When CdSn₃O₄ (space group No. 38) is calculated with r2SCAN+rVV10, the lowest optical-branch frequency at the BZ center (negative for an imaginary mode) is 74.43 cm⁻¹.
When SnMg₃Si₂O₈ (space group No. 12) (ε_biax = +1% in the (100) plane) is calculated with DD-RSH-CAM, the calculated bandgap energy is 4.40 eV.
We ran r2SCAN meta-GGA on Al₃Sr (space group No. 59) and found that its strontium electric field gradient (Vzz) is -2.31 ×10²¹ V/m², its EFG asymmetry (Sr) is 0.35, its abs(CQ) for Sr is 17.0 MHz and its maximum strontium nuclear quadrupole resonance (NQR) frequency is 2.81 MHz.
When CaCo2BP (space group I4mm) is calculated with r2SCAN meta-GGA, the elastic constant C11 is 284 GPa, the elastic constant C12 is 80.6 GPa, the elastic constant C13 is 55.6 GPa, the elastic constant C33 is 106 GPa, the elastic constant C44 is 69.0 GPa and the elastic constant C66 is 134 GPa.
We ran r2SCAN with HSE06 band edges on antisite S on the Zn sublattice in Zn₈Se₇S (space group No. 216) (Wyckoff position 16e at (0.62, 0.62, 0.62)) (remark: further charges may be stable) and found that its unpaired-spin count for q = +1 is 1, its unpaired-spin count for q = 0 is 0.00, its unpaired-spin count for q = -1 is 1 and its unpaired-spin count for q = -2 is 0.00.
When Pd2PtBi4 (space group R-3m) is calculated with r2SCAN meta-GGA, the interband ε2 at 0.5 eV is 106, the interband ε2 at 0.75 eV is 59, the interband ε2 at 1 eV is 36, the interband ε2 at 1.25 eV is 28, the interband ε2 at 1.5 eV is 22 and the interband ε2 at 2 eV is 16.
When amorphous aluminum silicon lanthanum oxide (Si/(Al+Si+La) = 0.4, La/(Al+Si+La) = 0.12) is calculated with a learned potential, the density is 3.084 g/cm^3, the total atomic number density is 73.686 atoms/nm³ and the ⟨CN_cation⟩ is 4.509.
When a (0 1 1) slab of CoErC₂ (space group No. 38) (terminated by Er over C and, on the other side, terminated by Co over C) is calculated with r2SCAN meta-GGA, the average surface formation energy is 2.50 J/m^2 and the directionally averaged mean tensile surface stress f is 1.3 N/m.
When Rh₄MnV₃ (space group No. 26) is calculated with r2SCAN meta-GGA, the n(V 3d) per atom summed over filled states is 3.8, the occupied V 3d band center relative to the Fermi level is -2.33 eV, the n(Mn 3d) per atom summed over filled states is 5.6, the occupied Mn 3d band center relative to the Fermi level is -2.79 eV, the n(Rh 4d) per atom summed over filled states is 8.3 and the occupied Rh 4d band center relative to the Fermi level is -3.26 eV.
We ran r2SCAN+SOC on holes in SnGaCuSe₄ (space group No. 82) (remark: The undoped crystal's own electrons and holes change the coefficient by 10 μV/K or more up to 10¹⁹ per cm³ at 900 K, and the second set's often at heavier doping and lower temperature too. Those values hang on the gap, and on giving electrons and holes the same relaxation time. r2SCAN usually makes a gap too narrow. HSE06 gives these bands a gap of 1.31 eV) and found that its (S²σ/τ)_max at T = 300 K subject to abs(S) ≥ 100 μV/K is 14 ×10¹⁰ W/(m K² s).
We ran rSCAN on CuNiLaSi₂ (space group No. 129) (ε_biax = +1% in the (001) plane) and found that its density of states within about 0.2 eV of the Fermi energy is 0.381 states/eV per atom.
When tetragonal GeO₂(100) on ZrS₃(001) is calculated with r2SCAN+rVV10 with HSE06 band edges, the ΔEv (GeO₂ relative to ZrS₃) is -2.66 eV and the ΔEc (GeO₂ relative to ZrS₃) is -0.88 eV.